Compound & Space group & Method & Cell volume [Å³] & Number of atoms in the cell \\
\hline
PdNi$_3$GeSi$_3$ & Pm, monoclinic & SevenNet-l3i5 (machine-learned potential) & 106.0 & 8 \\